[DFT (r2SCAN)] orthorhombic UCaF6 [Pmma]: mass density = 6.57 g/cc, cohesive energy = 5.70 eV per atom
[VASP (PBEsol, Makov-Payne)] threefold vacancy beside Si in polar HfO2 at Δμ(O) = −3 eV: relaxation energy (1st e⁻) = 1.33 eV, optical trap depth of the first electron = 2.65 eV, effective Hubbard U of the defect = -0.492 eV, binding energy = 1.06 eV